Task: estimate the r2SCAN meta-GGA result for Bi2Pd(SeO3)4 (P21/c).
Answer: field gradient Vzz (Bi) -15.4 ×10²¹ V/m², field gradient's asymmetry (Bi) 0.45, quadrupole coupling size (Bi) 158 MHz and highest NQR line (Bi) 25.8 MHz

Task: estimate the r²SCAN+rVV10 result for CdAlSbSe (No. 160).
Answer: mean electron mass 0.14 m_e

Task: estimate the r²SCAN + spin-orbit coupling result for holes in half-Heusler YPdSb (F-43m) (remark: The undoped crystal's own electrons and holes change the coefficient by 10 μV/K or more up to 10¹⁸ per cm³ at 300 K, up to 10¹⁹ at 600 K and up to 10²⁰ at 900 K, and the second set's often at heavier doping and lower temperature too. Those values hang on the gap, and on giving electrons and holes the same relaxation time. HSE06 gives these bands a gap of 0.34 eV).
Answer: Seebeck coefficient at 300 K (doping 1e+18 per cm³) 299 μV/K, Seebeck coefficient at 300 K (doping 1e+19 per cm³) 184 μV/K and Seebeck coefficient at 300 K (doping 1e+20 per cm³) 62 μV/K

Task: estimate the r2SCAN meta-GGA result for La2Mg4PdAg (No. 38).
Answer: field gradient Vzz (Pd) 13.8 ×10²¹ V/m², field gradient's asymmetry (Pd) 0.32, quadrupole coupling size (Pd) 220 MHz, highest NQR line (Pd) 64.7 MHz, field gradient Vzz (Ag) 12.3 ×10²¹ V/m² and field gradient's asymmetry (Ag) 0.33

Task: estimate the r²SCAN+U result for PbCu2F6 (No. 12).
Answer: field gradient Vzz (Pb) 10.6 ×10²¹ V/m², field gradient's asymmetry (Pb) 0.71, field gradient Vzz (Cu) -24.6 ×10²¹ V/m², field gradient's asymmetry (Cu) 0.01, quadrupole coupling size (Cu) 131 MHz and highest NQR line (Cu) 65.6 MHz

Q: What does r²SCAN+rVV10 give for BaPbTi2O6 (Pmm2)?
A: The hole mass (harmonic mean over directions) is 0.613 m_e.

Q: What does r²SCAN+rVV10 give for KNdGeS4 (P21) (remark: 4f levels left out)?
A: The energy above hull is 0.0 meV/atom and the density is 3.54 g/cm³.

Q: What does DFT-LDA give for NbTaCo (No. 74) (cell parameters taken from NbTaV)?
A: The density of states within about 0.2 eV of the Fermi level is 1.510 states/eV per atom and the largest spin moment on one atom is 0.000 μB.